Ga3Sb2As (P-4m2, #115) / PBEsol+D3(BJ) / volume of the unit cell (12 atoms): 309.6 Å³
TaYGe (P4/nmm, #129) / hybrid DFT (HSE06) / unit-cell volume (Z = 2): 126.3 Å³ / volume per atom: 21.05 Å³
ScGe (Cmcm, #63) / PET-MAD-S 1.6 (machine-learned potential) / volume of the conventional unit cell: 152.8 Å³ / number of formula units Z: 4
TiAg2K2Te4 (P42/mcm, #132) / PET-OMat-S+D3(BJ) (machine-learned potential) / volume of the conventional unit cell: 560.4 Å³ / number of atoms in the cell: 18 / volume per atom: 31.13 Å³
SnSiO3 (P2/c) / DFT-PBEsol / volume of the unit cell: 133.1 Å³ / number of formula units Z: 2
Nd2PrTl3Se6 (C2/m, #12) / r²SCAN+rVV10 / volume of the unit cell: 732.7 Å³ / number of atoms in the cell: 24
Cu3AgCo2 (P4/mmm, #123) / DFT (r2SCAN) / volume of the unit cell (6 atoms): 74.14 Å³
Ba2GeSe2Te2 (P21/m, #11) / DFT-PBEsol / volume of the conventional unit cell (Z = 2): 458.1 Å³ / volume per atom: 32.72 Å³
Al2Mg3N4 (C2/c, #15) / PET-MAD-S 1.6 (machine-learned potential) / volume of the conventional unit cell (36 atoms): 390.6 Å³ / volume per atom: 10.85 Å³
PbHfSi2O8 (I-4m2, #119) / hybrid DFT (HSE06) / unit cell volume: 265.4 Å³ / number of atoms in the cell: 24
G-phase Fe16Ta6Si7 (Fm-3m, #225) / DFT (r2SCAN) / unit-cell volume (Z = 4): 1453 Å³
Ag3Zr (P63/mmc, #194) / DFT (r2SCAN) / cell volume V: 148.9 Å³ / number of formula units Z: 2